First-principles data

- Sr3Ga2N4 (space group Pnna): r²SCAN rms displacement along one axis at 298 K (Sr) 0.093 Å, rms displacement along one axis at 298 K (Ga) 0.073 Å, rms displacement along one axis at 298 K (N) 0.091 Å
- hexagonal AlPt6Si2 (20-21) (space group P-62m, No. 189): r²SCAN work function 5.09 eV
- tetragonal Al2Zn2La (space group I4/mmm, No. 139): GGA-PBEsol density of states within about 0.2 eV of the Fermi level 0.301 states/eV per atom, Drude plasma energy (mean over directions) 4.620 eV, Drude plasma energy (in the basal plane) 5.037 eV, Drude plasma energy (along c) 3.645 eV, resistivity times mean free path, ρλ (mean over directions) 17.10 10⁻¹⁶ Ω m², resistivity times mean free path, ρλ (in the basal plane) 15.24 10⁻¹⁶ Ω m²
- tetragonal NbTiF6 (space group I4/mmm, No. 139): r²SCAN+U electron effective mass 5.00 m_e
- double perovskite EuSr2SbO6: r²SCAN elastic constant (C11) 220 GPa, elastic constant (C12) 109 GPa, elastic constant (C13) 88.7 GPa, elastic constant (C22) 216 GPa, elastic constant (C23) 88.3 GPa, elastic constant (C33) 232 GPa
- MgZn4O5 (space group Immm), (010) surface, 8.5 Å film: r²SCAN+D3(BJ) surface ionization energy 5.11 eV
- glassy (TiO2)0.438(HfO2)0.379(Al2O3)0.183: r²SCAN+rVV10 (remark: a learned potential made the glass; this method failed its lab check; its conductivities tend to be low) Allen-Feldman thermal conductivity (600 K) 1.19 W/(m K)
- rhombohedral ordered Mg0.4Cd0.4Zn0.2Te (space group R3m, No. 160): r²SCAN volume 26.6 Å³/atom